DFT results

r2SCAN+rVV10 predicts that 2H-NbSe2 (space group P63/mmc) has a calculated excess of a free layer's least direct gap over its band gap of 1.15 eV, a depth of a free layer's highest filled level below the vacuum's of 5.61 eV, a step in the vacuum level across a free layer of 0.00 eV, a calculated excess of a free layer's band gap over the crystal's of 0.09 eV and a net moment of a free layer of 9.6 μB per nm².